Simulation summary

[r2SCAN+U] BaMn2O14P4 (P-1, triclinic), at 600 K: phonon thermal conductivity = 1.8 W m-1 K-1, κ_lat without phonon-isotope scattering = 1.8 W m-1 K-1, lattice thermal conductivity κL for 100 nm grains = 1.6 W m-1 K-1, phonon thermal diffusivity Dph = 0.68 mm²/s, isochoric volumetric heat capacity = 2.65 MJ/(m³ K), anharmonic phonon linewidth as a percentage of phonon frequency (weighted by heat capacity) = 3.3